Calculated properties

Sm$_3$GaC(100) slab in Pm$\bar{3}$m, no. 221; r2SCAN; adsorption energy of whole N2 in r2SCAN: -1.58 eV